Simulation summary

When Rh 3d in Ca$_3$CuRhO$_6$ (C2/c) (reference: rhodium, in space group 225) is calculated with DFT-r2SCAN, the initial-state component of the XPS chemical shift is 0.69 eV.